DFT results

| crystal | symmetry | case | method | result | experiment |
|---|---|---|---|---|---|
| NiOF3 | C2/m | - | rVV10 | lattice constant a 11.61 Å; unit-cell parameter b 3.061 Å; c-axis lattice parameter 7.063 Å; ρ_calc 3.585 g/cc; mean NN distance 1.762 Å; conventional unit-cell parameter β 103.5 degrees | - |
| hexagonal NbS | P-6m2 | - | r2SCAN | lattice constant a 3.300 Å; c-axis lattice parameter 3.314 Å; ρ_calc 6.638 g/cc; mean NN distance 2.525 Å | a = 3.32, c = 3.23 Å (WC type, S-poor, in equilibrium with Nb, X-ray powder diffraction) |
| rhombohedral YSc5InN7 | R3m | Ti_Sc defect (site 2 of 5), 1/15 substitution | r2SCAN | lattice constant a 3.235 Å; c-axis lattice parameter 55.11 Å; ⟨dNN⟩ (dopant site, 6-fold coordination) 2.182 Å; relative change in mean atomic volume -1.025 % | - |
| tetragonal In4AlP5 | I-4m2 | - | r2SCAN | lattice constant a 4.113 Å; c-axis lattice parameter 29.10 Å; ρ_calc 4.326 g/cc; mean NN distance 2.505 Å | - |